Task: estimate the rVV10 result for triclinic As4O2Se3S [#1].
Answer: unit cell volume 221.2 Å³, number of atoms in the cell 10 and volume per atom 22.12 Å³

Task: estimate the r²SCAN+U result for monoclinic VSnMnO6 [#14].
Answer: cell volume V 427.3 Å³ and number of atoms in the cell 36

Q: What does r²SCAN give for hexagonal AgCuZr [#187]?
A: The unit cell volume (Z = 1) is 50.64 Å³.

Q: What does rev-vdW-DF2 give for AlN [P-6m2]?
A: The unit-cell volume (4 atoms) is 47.53 Å³.

Task: estimate the r²SCAN result for tetragonal Ir3Ho5 [#130].
Answer: cell volume V (Z = 4) 731.5 Å³

Task: estimate the r²SCAN result for LaSc2Ga2 [I4/mmm].
Answer: unit cell volume (10 atoms) 242.1 Å³

Task: estimate the HSE06 result for triclinic CrCaP2O7 [#2].
Answer: conventional cell volume (Z = 2) 273.2 Å³ and volume per atom 12.42 Å³

Task: estimate the PBE0 result for monoclinic Rb2HfO4 [#15].
Answer: unit-cell volume (28 atoms) 509.9 Å³